Calculated properties

r²SCAN run on tetragonal LuSb2O4Cl (P4/mmm, #123) finished: modulus of rigidity = 48.9 GPa, E = 124 GPa, Poisson's ratio σ = 0.26, density = 7.01 g/cm^3, K = 77.5 GPa, universal anisotropy factor AU = 1.9
LDA run on cubic Sr3NF3 (Pm-3m, #221) finished: electron band mass = 0.39 m₀